## In3AlN2As2 in Cm, no. 8
DFT-PBEsol results
cell volume V: 340.5 Å³
number of formula units Z: 2

## PtGeO3 in Pmma, no. 51
DFT (r2SCAN) results
volume of the conventional unit cell: 131.2 Å³
number of atoms in the cell: 10

## Ca2RuN3 in Cmce, no. 64
DFT (r2SCAN) results
cell volume V (48 atoms): 696.5 Å³

## Ta3NbSb4O4 in P1, no. 1
DFT (r2SCAN) results
conventional cell volume: 214.7 Å³
number of formula units Z: 1
volume per atom: 17.89 Å³

## Mg4Zn3O7 in I4/mmm, no. 139
PET-OMat-S (machine-learned potential) results
unit cell volume: 277.1 Å³
number of formula units Z: 2

## InB3O6 in C2, no. 5
DFT-PBE results
volume of the conventional unit cell (20 atoms): 249.0 Å³
volume per atom: 12.45 Å³

## Bi2(CO3)2(SO4) in P-421m
DFT (r2SCAN) results
volume of the unit cell: 460.8 Å³
number of formula units Z: 2

## Na2GeO2 in P212121
DFT-PBEsol results
conventional cell volume: 295.1 Å³
number of formula units Z: 4

## CsSbF6 (cesium hexafluoroantimonate) in R-3, no. 148
r2SCANh results
cell volume V (hexagonal axes, Z = 3): 433.0 Å³
volume per atom: 18.04 Å³

## CsNa2TaS4 in I-42m
rSCAN results
unit cell volume (Z = 2): 472.6 Å³

## Sc2Se2S in Immm, no. 71
SevenNet-0 (machine-learned potential) results
unit cell volume: 235.5 Å³
number of formula units Z: 2

## BaGaSi in P-6m2
DFT (r2SCAN) results
volume of the unit cell: 80.19 Å³
number of formula units Z: 1

## La2NiSiS6 in P4/mmm, no. 123
DFT-PBEsol results
volume of the conventional unit cell (Z = 1): 185.4 Å³
volume per atom: 18.54 Å³

## SbSI (antimony sulfoiodide) in C2/m, no. 12
HSE06+D3(BJ) results
unit cell volume (12 atoms): 336.5 Å³

## RuZn2Ga in P63/mmc
DFT-PBEsol results
conventional cell volume (8 atoms): 119.7 Å³
volume per atom: 14.96 Å³

## Mn2N (dimanganese nitride) in P6_3/mmc, no. 194
PET-OMat-S (machine-learned potential) results
volume of the unit cell: 52.61 Å³
number of atoms in the cell: 6